With r2SCAN, we obtain for NaZnHP2O7 in #2 (300 K) a frequency ω at which the normalized cumulative κL reaches 50% of 56 1/cm and a frequency ω at which the normalized cumulative κL reaches 90% of 244 1/cm.
Calculations on La3ZnAlS7 in P63 (at 600 K) with r2SCAN yield a frequency ω at which the normalized cumulative κL reaches 50% of 36 1/cm and a frequency ω at which the normalized cumulative κL reaches 90% of 99 1/cm.